Calculated properties

Task: estimate the DFT-r2SCAN result for a neutral Ni vacancy in TaNi2Pt (I4/mmm) (Ni-rich).
Answer: E<sub>f</sub> 1.75 eV